Simulation summary

Calculations on cubic calcium lanthanum selenide CaLa2Se4 (#227) (on the lattice of SrLa2Se4) with PBEsol (remark: without LO-TO splitting) yield a highest zone-center phonon of 176 cm-1.
With r2SCAN+U, we obtain for ScZrV2O6 (P1) (remark: without LO-TO splitting) a highest zone-center phonon of 653 cm-1.
With r2SCAN, we obtain for orthorhombic barium lead fluoride BaPb2F6 (#71) (at 10 GPa) (remark: without LO-TO splitting) a highest zone-center phonon of 363 cm-1.
With r2SCAN, we obtain for monoclinic samarium erbium sulfide SmEr3S6 (#11) (remark: without LO-TO splitting) a highest zone-center phonon of 352 cm-1.
Calculations on orthorhombic Ge2 Si5 Sn1 (#25) (-2.4% biaxial strain in the (100) plane) with r2SCAN (remark: without LO-TO splitting) yield a highest zone-center phonon of 495 cm-1.
Calculations on rock-salt europium(II) selenide (#225) with RPBE (remark: without LO-TO splitting) yield a highest zone-center phonon of 119 cm-1. Experimentally, EuSe (Fm-3m) has a zone-centre TO phonon of 130 cm⁻¹ (cubic, 4.2 K, Raman scattering).
Calculations on InHCl (I4/mmm) (at 2 GPa) with r2SCAN (remark: doubtful: two programs disagree under PBEsol; without LO-TO splitting) yield a highest zone-center phonon of 4336 cm-1.
With EAM (force field), we obtain for tetragonal TaNi2Cu intermetallic (#123) (remark: without LO-TO splitting) a highest zone-center phonon of 240 cm-1.